{"formula": "Tl2YbCl4", "sg": "I4/mmm", "case": "with the lattice vectors of Cs2YbCl4", "xc": "GGA-PBEsol", "lowest zone-center optical phonon frequency (negative if imaginary) [cm^-1]": -43.98}
{"formula": "In7Sn2", "sg": "P-31m", "case": "-0.8% biaxial strain parallel to (11-20)", "xc": "HSE", "lowest zone-center optical phonon frequency (negative if imaginary) [cm^-1]": 32.15}
{"formula": "AgAuCl4", "sg": "C2/c", "case": "-2% biaxial strain parallel to (001)", "xc": "rVV10", "lowest zone-center optical phonon frequency (negative if imaginary) [cm^-1]": 28.75}
{"formula": "Zn2GeSiN4", "sg": "I-4", "xc": "PET-OMat-S (machine-learned potential)", "lowest zone-center optical phonon frequency (negative if imaginary) [cm^-1]": 169.5}
{"formula": "YPdCdGe2", "sg": "I-4m2", "xc": "MACE-MPA-0 (machine-learned potential)", "lowest zone-center optical phonon frequency (negative if imaginary) [cm^-1]": 63.44}
{"formula": "IrCuZn4Si2", "sg": "P-6m2", "xc": "GGA-PBEsol", "lowest zone-center optical phonon frequency (negative if imaginary) [cm^-1]": 64.29}
{"formula": "LiScCuAl", "sg": "F-43m", "xc": "GGA-PBEsol", "lowest zone-center optical phonon frequency (negative if imaginary) [cm^-1]": 196.7}
{"formula": "YRu2P2", "sg": "I4/mmm", "case": "+3.38% shear, axes [100] and [001]", "xc": "HSE", "lowest zone-center optical phonon frequency (negative if imaginary) [cm^-1]": 107.8}